First-principles data

Calculations on Ca2AgAu4Si3 (space group P-4m2) with r2SCAN yield a R at λ = 450 nm of 54 %, a R at λ = 550 nm of 56 %, a R at λ = 633 nm of 57 % and a R at λ = 650 nm of 57 %. With r2SCAN, we obtain for Mg12PdCu6 (space group Im-3) a R at λ = 450 nm of 81 %, a R at λ = 550 nm of 84 %, a R at λ = 633 nm of 83 % and a R at λ = 650 nm of 84 %. With r2SCAN, we obtain for Sc6Pd5Sb (space group Cmmm) a R at λ = 450 nm of 28 %, a R at λ = 550 nm of 37 %, a R at λ = 633 nm of 47 % and a R at λ = 650 nm of 49 %. With r2SCAN, we obtain for Y5Ag2Sb (space group I4/mcm) a R at λ = 450 nm of 36 %, a R at λ = 550 nm of 47 %, a R at λ = 633 nm of 53 % and a R at λ = 650 nm of 54 %. With r2SCAN, we obtain for Ta15W (space group Pm-3m) a R at λ = 450 nm of 42 %, a R at λ = 550 nm of 37 %, a R at λ = 633 nm of 49 % and a R at λ = 650 nm of 54 %. With r²SCAN+rVV10, we obtain for AgSnTe2 (space group R-3m) a R at λ = 450 nm of 62 %, a R at λ = 550 nm of 37 %, a R at λ = 633 nm of 44 % and a R at λ = 650 nm of 48 %. With r²SCAN+rVV10, we obtain for Cs3Ag2PdBr9 (space group P-3m1) a R at λ = 450 nm of 8 %, a R at λ = 550 nm of 18 %, a R at λ = 633 nm of 38 % and a R at λ = 650 nm of 38 %. Calculations on Ca2LaPd2 (space group P21/m) with r2SCAN yield a R at λ = 450 nm of 38 %, a R at λ = 550 nm of 48 %, a R at λ = 633 nm of 53 % and a R at λ = 650 nm of 54 %. Calculations on Ca3Al3P (space group P21/m) with r2SCAN yield a R at λ = 450 nm of 51 %, a R at λ = 550 nm of 56 %, a R at λ = 633 nm of 50 % and a R at λ = 650 nm of 49 %. With r2SCAN, we obtain for Ba2MgZn (space group Fm-3m) a R at λ = 450 nm of 51 %, a R at λ = 550 nm of 63 %, a R at λ = 633 nm of 52 % and a R at λ = 650 nm of 50 %. Calculations on Ca3YPt8 (space group R3m) with r2SCAN yield a R at λ = 450 nm of 56 %, a R at λ = 550 nm of 57 %, a R at λ = 633 nm of 56 % and a R at λ = 650 nm of 56 %. Calculations on Y5Au4Al (space group P4/mmm) with r2SCAN yield a R at λ = 450 nm of 42 %, a R at λ = 550 nm of 48 %, a R at λ = 633 nm of 53 % and a R at λ = 650 nm of 54 %. With r2SCAN, we obtain for Y2RhGa3 (space group P63/mmc) a R at λ = 450 nm of 46 %, a R at λ = 550 nm of 50 %, a R at λ = 633 nm of 52 % and a R at λ = 650 nm of 52 %. Calculations on HfTi4Ni (space group P4/mmm) with r2SCAN yield a R at λ = 450 nm of 45 %, a R at λ = 550 nm of 54 %, a R at λ = 633 nm of 61 % and a R at λ = 650 nm of 62 %. Calculations on Ti8Ni3Ru (space group P4/mmm) with r2SCAN yield a R at λ = 450 nm of 52 %, a R at λ = 550 nm of 57 %, a R at λ = 633 nm of 56 % and a R at λ = 650 nm of 56 %. Calculations on BaRhGa2 (space group Cmcm) with r2SCAN yield a R at λ = 450 nm of 39 %, a R at λ = 550 nm of 49 %, a R at λ = 633 nm of 57 % and a R at λ = 650 nm of 60 %. With r2SCAN, we obtain for LaAg2Ga2 (space group P4/nmm) a R at λ = 450 nm of 47 %, a R at λ = 550 nm of 56 %, a R at λ = 633 nm of 62 % and a R at λ = 650 nm of 63 %. With r2SCAN, we obtain for Zr2AlB2 (space group Cmmm) a R at λ = 450 nm of 49 %, a R at λ = 550 nm of 47 %, a R at λ = 633 nm of 47 % and a R at λ = 650 nm of 47 %. Calculations on ScMgInSn (space group Pmmm) with r2SCAN yield a R at λ = 450 nm of 56 %, a R at λ = 550 nm of 62 %, a R at λ = 633 nm of 66 % and a R at λ = 650 nm of 66 %. With r2SCAN, we obtain for CaMg2Ga4 (space group C2/c) a R at λ = 450 nm of 59 %, a R at λ = 550 nm of 58 %, a R at λ = 633 nm of 57 % and a R at λ = 650 nm of 58 %. With r2SCAN, we obtain for HfTiZnIn (space group P4mm) a R at λ = 450 nm of 47 %, a R at λ = 550 nm of 49 %, a R at λ = 633 nm of 52 % and a R at λ = 650 nm of 52 %. Calculations on Sc4Pd2Pt (space group R-3m) with r2SCAN yield a R at λ = 450 nm of 28 %, a R at λ = 550 nm of 51 %, a R at λ = 633 nm of 55 % and a R at λ = 650 nm of 56 %. With r2SCAN, we obtain for Ca5Ge4 (space group C2/m) a R at λ = 450 nm of 47 %, a R at λ = 550 nm of 48 %, a R at λ = 633 nm of 42 % and a R at λ = 650 nm of 41 %. With r2SCAN, we obtain for Y4SiSeS2 (space group P2/m) a R at λ = 450 nm of 26 %, a R at λ = 550 nm of 30 %, a R at λ = 633 nm of 28 % and a R at λ = 650 nm of 27 %. With r2SCAN, we obtain for Ca2RuGe2 (space group C2/m) a R at λ = 450 nm of 44 %, a R at λ = 550 nm of 42 %, a R at λ = 633 nm of 44 % and a R at λ = 650 nm of 44 %. Calculations on Nb2NiTe6 (space group C2/m) with r²SCAN+rVV10 yield a R at λ = 450 nm of 39 %, a R at λ = 550 nm of 39 %, a R at λ = 633 nm of 43 % and a R at λ = 650 nm of 44 %. With r2SCAN, we obtain for SrMgAg (space group P-62m) a R at λ = 450 nm of 65 %, a R at λ = 550 nm of 70 %, a R at λ = 633 nm of 74 % and a R at λ = 650 nm of 75 %. Calculations on HfNi4Rh (space group F-43m) with r2SCAN yield a R at λ = 450 nm of 59 %, a R at λ = 550 nm of 61 %, a R at λ = 633 nm of 61 % and a R at λ = 650 nm of 62 %. Calculations on Ca3Au3Zn2 (space group Cmcm) with r2SCAN yield a R at λ = 450 nm of 65 %, a R at λ = 550 nm of 65 %, a R at λ = 633 nm of 69 % and a R at λ = 650 nm of 70 %. Calculations on Ca2MgAu3Ge4 (space group P-4m2) with r2SCAN yield a R at λ = 450 nm of 44 %, a R at λ = 550 nm of 46 %, a R at λ = 633 nm of 50 % and a R at λ = 650 nm of 50 %. With r2SCAN, we obtain for ScPdZnGa (space group F-43m) a R at λ = 450 nm of 36 %, a R at λ = 550 nm of 48 %, a R at λ = 633 nm of 57 % and a R at λ = 650 nm of 56 %. With r2SCAN, we obtain for NaCl-type zinc monoselenide a R at λ = 450 nm of 39 %, a R at λ = 550 nm of 35 %, a R at λ = 633 nm of 31 % and a R at λ = 650 nm of 30 %.